r2SCAN+U fit to orders predicts that BiZnFe11O19 (P63mc) (transition: Curie) has a mean-field estimate of the Curie point from Jij fitted to spin-configuration energies of 812 K and a θCW (fit to energies of magnetic configurations) of -777 K.